Calculated properties

## tetragonal Tl₃ReClF₆ (P4/mbm, No. 127)
DFT-r2SCAN results
quadrupole coupling size (Cl): 1.89 MHz
highest NQR line (Cl): 0.945 MHz